According to r2SCAN shifted to the HSE06 gap, RbBeInF6 (No. 11) has a principal refractive index at 589 nm (53° from a) of 1.48, a RI at 589 nm (29° from the c axis) of 1.48 and a refractive index along the b axis at 589 nm of 1.49.
At the DFT-PBEsol level, Cs2MnF2Cl4 (No. 139) shows a formation energy of -1.92 eV/atom.
At the optB86b-vdW level, V2GaC (No. 194) (under biaxial strain of -1.5% in the (0001) plane) shows a theoretical electronic band gap of 0.00 eV.
According to r2SCAN+SOC, BaCaAg2P2 (No. 164) (remark: The undoped crystal's own electrons and holes change the coefficient by 10 μV/K or more up to 10¹⁹ per cm³ at 600 K and up to 10¹⁹ at 900 K, and the second set's often at heavier doping and lower temperature too. Those values hang on the gap, and on giving electrons and holes the same relaxation time. r2SCAN usually makes a gap too narrow. HSE06 gives these bands a gap of 0.55 eV) has a Seebeck coefficient α at 300 K without doping of 234 μV/K, a Seebeck coefficient α at 600 K without doping of 132 μV/K and a Seebeck coefficient α at 900 K without doping of 93 μV/K.
According to r2SCAN+rVV10 with HSE06 band edges, the point defect Zn_{Bi} in Ba2ZnBi2 (No. 72) (defect formation energy minimized over growth conditions) has a formation energy with the Fermi level at midgap of 1.88 eV.
At the hybrid DFT (HSE06) level, In4NAs3 (No. 156) (at a pressure of 6 GPa) shows a theoretical electronic band gap of 0.00 eV.
According to DFT (r2SCAN), ScPt2Zn2Ga2 (No. 166) has a nearest-neighbour bond length d(Pt–Ga) of 2.52 Å, a nearest-neighbour bond length d(Pt–Zn) of 2.55 Å and a nearest-neighbour bond length d(Sc–Ga) of 2.76 Å.
According to r2SCAN+U, LaCrO3 (R-3c) has a m_e* (∥ ab) of 0.96 mₑ and an electron effective mass along [001] of 1.1 mₑ.